DFT results

Q: What does r2SCAN shifted to the HSE06 gap give for Ag₅In₂F₁₂ (#12)?
A: The computed optical absorption onset relative to Eg is 0.02 eV, the threshold energy for direct absorption of 10 per micrometer is 1.70 eV and the ideal solar conversion efficiency of a 0.5 micron thick PV cell without phonon-assisted absorption is 27.3 %.

Q: What does r2SCAN+rVV10 shifted to the HSE06 gap give for Ba₄TiP₄ (#137)?
A: The computed optical absorption onset relative to Eg is 0.13 eV, the threshold energy for direct absorption of 10 per micrometer is 1.89 eV, the direct optical absorption coefficient α at λ = 589 nm is 15 per μm and the ideal solar conversion efficiency of a 0.5 micron thick PV cell without phonon-assisted absorption is 28.8 %.